With PBEsol, we obtain for MnFeSi [P6₃/mmc] a volume of the conventional unit cell of 66.30 Å³ and a number of atoms in the cell of 6. Calculations on rutile SnO₂ with PBEsol yield a volume of the conventional unit cell of 73.28 Å³, a number of atoms in the cell of 6 and a volume per atom of 12.21 Å³. With HISS, we obtain for PbSn [Pmna] a volume of the conventional unit cell (8 atoms) of 299.7 Å³. Calculations on Ti₃Au₅ [P4/mmm] with PBEsol yield a volume of the conventional unit cell of 131.8 Å³ and a number of atoms in the cell of 8. With r²SCAN, we obtain for HfMn₄P₂ [P4₂/mnm] a volume of the conventional unit cell of 166.9 Å³, a number of formula units Z of 2 and a volume per atom of 11.92 Å³. With r2SCAN+rVV10, we obtain for TlCaCdBr₅ [C2/c] a volume of the conventional unit cell (Z = 4) of 1097 Å³ and a volume per atom of 34.29 Å³. Calculations on ScIrZn2 [Fm-3m] with r²SCAN yield a volume of the conventional unit cell of 239.8 Å³ and a number of formula units Z of 4. Calculations on 3R-NbS₂ with r2SCAN+D3(BJ) yield a volume of the conventional unit cell (hexagonal axes) of 174.3 Å³, a number of formula units Z of 3 and a volume per atom of 19.36 Å³. With PET-OMAD-S (machine-learned potential), we obtain for GaAlN₂ [Pmm2] a volume of the conventional unit cell of 131.2 Å³, a number of formula units Z of 3 and a volume per atom of 10.93 Å³. With r²SCAN, we obtain for Sc₄N₂S₃ [C2/m] a volume of the conventional unit cell (Z = 2) of 313.7 Å³ and a volume per atom of 17.43 Å³. With EAM (force field), we obtain for CoPd₇ [Fm3̄m] a volume of the conventional unit cell (Z = 4) of 459.0 Å³ and a volume per atom of 14.34 Å³. With PET-OMAD-S (machine-learned potential), we obtain for CaIrRuSi₂ [I4̄m2] a volume of the conventional unit cell of 165.3 Å³ and a number of atoms in the cell of 10. Calculations on AgIn₃ [I4/mmm] with PBEsol yield a volume of the conventional unit cell of 178.9 Å³ and a number of formula units Z of 2. With PET-OMAD-S (machine-learned potential), we obtain for MgLa2IrRh2Ga4 [I212121] a volume of the conventional unit cell of 763.8 Å³ and a number of atoms in the cell of 40. With r²SCAN, we obtain for MgCoGe [P4/nmm] a volume of the conventional unit cell of 90.92 Å³ and a number of atoms in the cell of 6. With LDA, we obtain for MgCdGe [F4̄3m] a volume of the conventional unit cell of 251.6 Å³ and a number of atoms in the cell of 12.